Formula	Symmetry	System	Theory	Remark	Result	experiment
Co1 O8 P2 Sr1	No. 2	-	r²SCAN+U	-	gap slope with pressure 33.6 meV/GPa; calculated gap slope with log volume -1.09 eV; calculated least direct gap slope with log volume -1.66 eV; log moment slope with log volume 0.72; hydrostatic bulk modulus 32.6 GPa	-
Ge1 S2 Sr1	No. 6	-	r²SCAN shifted to the HSE06 gap	-	refractive index at long wavelengths 2.79; electronic permittivity 7.81; refractive index at 589 nm 3.12; birefringence at long wavelengths 0.524; birefringence at 589 nm 1.024; onset of direct absorption at 1 per μm 1.42 eV	-
gamma-Na₂UF₆	-	-	r²SCAN+U	-	bulk modulus 52 GPa	-
Ni8 Rh6 Zn1	No. 2	-	r2SCAN	-	mean Bader basin volume (Ni) 10.7 Å³; mean Bader basin volume (Rh) 14.6 Å³; mean Bader basin volume (Zn) 10.4 Å³	-
Bi3 La1 Mg3	No. 148	Bi self-interstitial (Biᵢ)	r²SCAN+rVV10 with HSE06 band edges	further charges may be stable	transition level above valence band (+3/+2) 0.47 eV; transition level below conduction band (+3/+2) 0.57 eV	-
Mn5 Si1	No. 65	-	PBEsol+DMFT	-	largest lasting moment of a d shell in the paramagnet 2.405 μB; largest instantaneous moment of a d shell 2.849 μB	-
Rh5 Si2 Y3	No. 127	-	r2SCAN	-	volume 17.4 Å³ per atom	-
Co1 Cu5	No. 123	+1.5% uniaxial strain along [001]	r2SCAN	-	lowest optical phonon at the zone centre (negative if imaginary) 85.27 cm⁻¹	-
ZrAgIn	F-43m	-	r2SCAN	-	formation energy -0.15 eV per atom	-
C₁₄H₁₂N₂O₄	No. 2	at 3 GPa	PET-OMAD-S+D3(BJ) (machine-learned potential)	without LO-TO splitting	highest zone-center phonon 3148 cm⁻¹	-
Sc3IrC4	Immm	-	r2SCAN	-	permittivity at 633 nm (ε1) 9.6; permittivity at 633 nm (ε2) 10	-
sulvanite-type copper tantalum selenide	No. 215	-	HSE06	-	calculated band gap 2.48 eV	band gap 2.35 eV (sulvanite)
Ge1 Pt3	No. 140	electron carriers	HSE06+SOC	-	Seebeck coefficient at 900 K (doping 1e+18 per cm³) 23 μV/K; Seebeck coefficient at 900 K (doping 1e+19 per cm³) 22 μV/K; Seebeck coefficient at 900 K (doping 1e+20 per cm³) 11 μV/K; Seebeck coefficient at 900 K (doping 1e+21 per cm³) -56 μV/K	-
Fr4 P4 Rb1	No. 8	-	r²SCAN+rVV10	-	energy above hull 7 meV/atom; density 5.55 g/cm³; formation energy with spin-orbit coupling -0.495 eV/atom	-
Lu3 O7 Ta1	No. 63	-	r2SCAN	-	field gradient Vzz (Ta) -19.4 ×10²¹ V/m²; field gradient's asymmetry (Ta) 0.38; quadrupole coupling size (Ta) 1485 MHz; highest NQR line (Ta) 314 MHz	-
Ba1 F1 Fe2 La1 O6 Sr1	No. 129	-	r²SCAN+U	-	formation energy -2.86 eV per atom	-